Task: estimate the r2SCAN+rVV10 result for a (001) slab of As₂GeNi₅ (space group Immm) (film 11.2 angstroms in thickness).
Answer: surface energy γ 1.41 J m⁻²

Experimentally, Si3N4 (phase not stated) has a mean surface energy of 1.8 J/m² (clean powder surface).
Q: What does r2SCAN+rVV10 give for a (210) slab of gamma-silicon nitride (remark: may be polar)?
A: The surface energy γ is 3.56 J m⁻².

Q: What does r2SCAN meta-GGA give for the (001) surface of Ba5Ti2N6 (space group P-1)?
A: The surface energy γ is 0.48 J m⁻².

Task: estimate the r2SCAN meta-GGA result for the (10-10) surface of Zr6NiGa2 (space group P-62m).
Answer: surface energy γ 1.88 J m⁻²

Task: estimate the r2SCAN meta-GGA result for a (112̄0) slab of calcium zinc oxysulfide (space group P6₃mc) (outermost layer CaZnOS, subsurface CaZnOS).
Answer: surface energy γ 0.83 J m⁻²

Q: What does r2SCAN meta-GGA give for a (001) slab of Ag₂O₁₁Te₄ (space group P1̄) (outermost layer Ag, subsurface half a plane of Te and O)?
A: The surface energy γ is 0.66 J m⁻².

Task: estimate the r2SCAN meta-GGA result for a (0001) slab of I₆PbSn₂ (space group P3̄1m).
Answer: surface energy γ 0.02 J m⁻²

Task: estimate the r2SCAN+U result for a (001) slab of Ruddlesden-Popper Fe₂O₆Sr₃.
Answer: surface energy γ 0.75 J m⁻²

Q: What does r2SCAN+rVV10 give for a (103) slab of AgCu₂Sc₃ (space group P4/mmm)?
A: The surface energy γ is 1.53 J m⁻².

Q: What does r2SCAN meta-GGA give for the (021) surface of MoNi3 (space group Pmmn) (no spin)?
A: The surface energy γ is 2.57 J m⁻².

Task: estimate the HSE06 hybrid DFT result for a (101) slab of CuRu₄Ti₅ (space group P4/m) (film 11.1 angstroms in thickness) (remark: doubtful: it includes the strain energy of another functional's geometry).
Answer: surface energy γ 2.84 J m⁻²

Q: What does r2SCAN meta-GGA give for a (111̄) slab of O₈Ta₂TiZn (space group P2) (remark: may be polar)?
A: The surface energy γ is 1.26 J m⁻².